Simulation summary

| Crystal | Space group | Method | Result |
|---|---|---|---|
| tetragonal AgCd2BO4 | I-42m, No. 121 | DFT-HSE06 | theoretical E_g (direct) 2.12 eV; ρ 6.78 g/cm³; E_hull (compound itself excluded from the hull) 76 meV/atom |
| rhombohedral potassium thallium cadmium fluoride (K3Tl3CdF8) | R-3m, No. 166 | DFT-HSE06 | theoretical E_g (direct) 4.79 eV; bandgap calculated with spin–orbit coupling (SOC) 4.60 eV; theoretical minimum direct band gap with spin-orbit coupling 4.60 eV |
| orthorhombic lanthanum molybdenum nitride (LaMoN3) | Pna21, No. 33 | DFT-HSE06 | theoretical E_g (direct) 1.73 eV |
| ScMgPS | Pnma | DFT-HSE06 | theoretical E_g (direct) 1.36 eV |